Simulation summary

compound & space group & method & remark & result \\
\hline
V5W4 & P-3m1 & r²SCAN & - & cell volume V (Z = 1) 129.1 Å³ \\
ZrCoNi & Cmcm & r²SCAN & - & conventional cell volume 167.7 Å³; number of atoms in the cell 12 \\
CsCu2AtCl2 & P2_1/m & r²SCAN+rVV10 & - & unit cell volume (Z = 2) 337.1 Å³; volume per atom 28.09 Å³ \\
Cs2SrCaH6 & Fm-3m & PET-MAD-S 1.6 (machine-learned potential) & - & cell volume 846.4 Å³; number of formula units Z 4 \\
HfZr3Ni4Au2 & Amm2 & PBEsol & - & unit cell volume 315.7 Å³; number of formula units Z 2 \\
Sc2Ru5B2As & P4/mbm & r²SCAN & - & volume of the conventional unit cell 260.0 Å³; number of atoms in the cell 20 \\
YCd2Ge2 & P-3m1 & PET-MAD-S 1.6 (machine-learned potential) & - & conventional cell volume (Z = 1) 116.1 Å³ \\
BaAg2SiS4 & I-42m & HSE06 & - & volume of the conventional unit cell 372.5 Å³; number of atoms in the cell 16 \\
TaRu2Co & Pmm2 & r²SCAN & - & cell volume 109.0 Å³; number of formula units Z 2 \\
LiAlTe2 & P-3m1 & AM05 & - & unit cell volume 94.92 Å³; number of atoms in the cell 4 \\
MgV2O6 & C2/m & PBEsol & - & unit-cell volume 237.0 Å³; number of atoms in the cell 18 \\
Lu2TeO6 & P4_2/mnm & HSE06 & - & volume of the conventional unit cell 235.1 Å³; number of formula units Z 2 \\
La15Y4Sc & P4/mmm & r²SCAN & - & cell volume V 736.0 Å³; number of atoms in the cell 20 \\
NbFe6Pb6 & P6/mmm & SevenNet-0 (machine-learned potential) & - & unit cell volume (13 atoms) 243.1 Å³ \\
BaSrZr2O6 & Pmm2 & rigid-ion Morse (force field) & doubtful & unit cell volume 145.8 Å³; number of formula units Z 1 \\
LaYCN2O2 & P3m1 & HISS+SOC & - & unit-cell volume 106.0 Å³; number of atoms in the cell 7 \\
Ti5NbMn4 & P4/mmm & r²SCAN & - & volume of the conventional unit cell (Z = 1) 144.2 Å³ \\
antiperovskite MgCo3C & Pm-3m & r²SCAN & - & unit cell volume (5 atoms) 53.45 Å³ \\
CaEuP2 & P-62m & r²SCAN+rVV10 & - & unit-cell volume (12 atoms) 296.6 Å³; volume per atom 24.72 Å³ \\
Ag4Cu3 & C2/m & PBEsol & - & cell volume 202.0 Å³; number of formula units Z 2; volume per atom 14.43 Å³ \\
HfRu2Ga & Immm & PBEsol & - & conventional cell volume 119.4 Å³; number of atoms in the cell 8 \\
TiNbSe2 & P6_3/mmc & vdW-DF3-opt2 & - & conventional cell volume (8 atoms) 138.0 Å³ \\
ZrIr2Co & C2/m & PBEsol & - & cell volume V (Z = 2) 114.9 Å³; volume per atom 14.36 Å³ \\
Ba2Co2F11 & P3_2 & r²SCAN+U & - & unit-cell volume (45 atoms) 693.0 Å³ \\
MgLaTl & P-62m & PET-OMat-S (machine-learned potential) & - & unit cell volume (Z = 3) 260.0 Å³; volume per atom 28.89 Å³ \\
ZrCoC & P-62m & r²SCAN & - & cell volume (9 atoms) 102.8 Å³ \\
FeRuSi2 & P4/mmm & PET-OMAD-S (machine-learned potential) & - & unit cell volume (Z = 1) 45.51 Å³ \\
Ta2V3CN4 & P3m1 & PBE & - & unit-cell volume 97.65 Å³; number of formula units Z 1 \\
Mg2Cd3SeS4 & Cm & r²SCAN & - & unit-cell volume 498.8 Å³; number of formula units Z 2 \\
RbKMgH4 & I4mm & r²SCAN+D3(BJ) & - & cell volume V 224.0 Å³; number of formula units Z 2 \\
C4Nb7Mo & P3m1 & PBEsol & - & volume of the unit cell (Z = 1) 163.3 Å³ \\
GaBP2 & P3m1 & optB88-vdW & - & unit-cell volume (8 atoms) 128.6 Å³ \\